{"formula": "ScHfPd2", "sg": "P4/mmm", "xc": "r2SCAN", "wavelength (dip in reflectance) [nm]": 430, "reflectance (dip in reflectance) [%]": 19}
{"formula": "CrSiPO", "sg": "P4/nmm", "xc": "r2SCAN", "mean Bader charge (Cr) [e]": 1.46, "mean Bader charge (Si) [e]": 1.13, "mean Bader charge (P) [e]": -1.25, "mean Bader charge (O) [e]": -1.34}
{"formula": "C8H18Cu3N12O6S2", "sg": "P-1", "xc": "r2SCAN+rVV10", "mean Bader basin volume (Cu) [Å³]": 10.6, "mean Bader basin volume (C) [Å³]": 9.4, "mean Bader basin volume (O) [Å³]": 15.5, "mean Bader basin volume (N) [Å³]": 13.7, "mean Bader basin volume (H) [Å³]": 6.5, "mean Bader basin volume (S) [Å³]": 16.6}
{"formula": "TaS3", "sg": "P21/m", "case": "valence-band holes", "xc": "HSE06+SOC", "highest power factor over relaxation time (300 K) [×10¹⁰ W/(m K² s)]": 17, "highest power factor over relaxation time (600 K) [×10¹⁰ W/(m K² s)]": 31, "highest power factor over relaxation time (900 K) [×10¹⁰ W/(m K² s)]": 35}
{"formula": "CdZn7As8O28", "sg": "P1", "xc": "PBEsol", "bulk modulus [GPa]": 105}
{"formula": "SrPt4B", "sg": "P6/mmm", "xc": "r2SCAN", "absorption of a small sphere in water (400 to 700 nm) [μm²/μm³]": 17, "absorption of a small sphere in water (700 to 1350 nm) [μm²/μm³]": 4.8}
{"formula": "La4HfN5", "sg": "I4", "xc": "r2SCAN", "plasma frequency [eV]": 2.72, "rms Fermi velocity [×10⁵ m/s]": 4.78, "resistivity times mean free path [×10⁻¹⁶ Ω m²]": 32.8, "lowest plasma frequency [eV]": 2.49, "highest plasma frequency [eV]": 3.14, "resistivity times mean free path along best axis [×10⁻¹⁶ Ω m²]": 23.9}
{"formula": "RbGdCuTe3", "sg": "Cmcm", "xc": "r2SCAN+rVV10", "formation energy [eV/atom]": -1.1}
{"formula": "Sn3O4", "sg": "P21/c", "xc": "r2SCAN and r2SCAN+rVV10", "electronic permittivity": 5.62, "ionic permittivity": 5.64, "refractive index": 2.37, "birefringence": 0.133, "reflectance below the gap": 0.165, "electronic polarisability [Å³ per formula unit]": 16.3}
{"formula": "Cs2Rb3IO6", "sg": "C2/m", "xc": "r2SCAN", "energy above hull [meV/atom]": 0.0, "cohesive energy [eV/atom]": 3.12, "density [g/cm³]": 4.99, "formation energy with spin-orbit coupling [eV/atom]": -1.287}
{"formula": "Cu2SnSeS2", "sg": "Cmc21", "xc": "r2SCAN", "calculated band gap with spin-orbit coupling [eV]": 0.00}
{"formula": "Ge4SeS3", "sg": "P-1", "case": "sulfur self-interstitial (S_i)", "xc": "r2SCAN+rVV10 with HSE06 band edges", "remark": "further charges may be stable", "zero phonon line (electron capture at charge +1) [eV]": 1.42, "relaxation energy (electron capture at charge +1) [eV]": 0.25, "emission peak if radiative (electron capture at charge +1) [eV]": 1.18, "emission width at 300 K (electron capture at charge +1) [eV]": 0.28}
{"formula": "Ag3Sc2SnSe6", "sg": "C2/m", "xc": "r2SCAN", "daylight through a 10 nm film [%]": 48, "width of hyperbolic range [eV]": 0.13, "mean interband ε2 from 800 to 2500 nm": 4.0}
{"formula": "Ba2ZnZrS5", "sg": "Cmc21", "case": "valence-band holes", "xc": "HSE06+SOC", "Seebeck coefficient at 300 K (doping 1e+18 per cm³) [μV/K]": 572, "Seebeck coefficient at 300 K (doping 1e+19 per cm³) [μV/K]": 376, "Seebeck coefficient at 300 K (doping 1e+20 per cm³) [μV/K]": 192}
{"formula": "CsFeSbCl6", "sg": "C2", "xc": "r2SCAN+U+rVV10", "mean electron effective mass [m_e]": 24.00}
{"formula": "TiMn2Rh", "sg": "P4/mmm", "xc": "r2SCAN", "volume [Å³/atom]": 14}
{"formula": "NaBrCl2", "sg": "R-3m", "xc": "LDA", "remark": "doubtful: the cell is unstable against strain in DFT", "elastic constant C11 [GPa]": 23.16, "elastic constant C12 [GPa]": 35.10, "elastic constant C13 [GPa]": 15.05, "elastic constant C33 [GPa]": 26.57, "elastic constant C44 [GPa]": 12.71}
{"formula": "Rh3AuGe4", "sg": "Pm", "xc": "r2SCAN", "mean Bader basin volume (Rh) [Å³]": 16.7, "mean Bader basin volume (Au) [Å³]": 19.8, "mean Bader basin volume (Ge) [Å³]": 14.3}
{"formula": "CaPdGa", "sg": "Pnma", "xc": "r2SCAN", "interband ε2 (0.5 eV)": 75, "interband ε2 (0.75 eV)": 42, "interband ε2 (1 eV)": 30, "interband ε2 (1.25 eV)": 25, "interband ε2 (1.5 eV)": 19, "interband ε2 (2 eV)": 11}
{"formula": "C6H18N4O6", "sg": "P21/c", "xc": "r2SCAN+rVV10", "hole mass (at 5° from c) [m_e]": 24, "hole mass (at 5° from the normal to the bc plane) [m_e]": 41}
{"formula": "CsAgYBr5", "sg": "C2/c", "xc": "r2SCAN+rVV10", "energy above hull [meV/atom]": 56, "cohesive energy [eV/atom]": 3.64, "density [g/cm³]": 4.22}
{"formula": "Tl2PbTeO8", "sg": "P2/m", "xc": "r2SCAN", "nearest neighbours (Te–O) [Å]": 1.93, "nearest neighbours (Pb–O) [Å]": 2.06, "nearest neighbours (Tl–O) [Å]": 2.19}
{"formula": "SrIr12B6", "sg": "R-3m", "xc": "r2SCAN", "field gradient Vzz (Sr) [×10²¹ V/m²]": -4.66, "field gradient's asymmetry (Sr)": 0.00, "quadrupole coupling size (Sr) [MHz]": 34.3, "highest NQR line (Sr) [MHz]": 5.72, "field gradient Vzz (B) [×10²¹ V/m²]": -0.55, "field gradient's asymmetry (B)": 0.84}
{"formula": "LaMn3Cr4O12", "sg": "Im-3", "xc": "r2SCAN+U", "largest spin moment within a sphere [μB]": 3.39}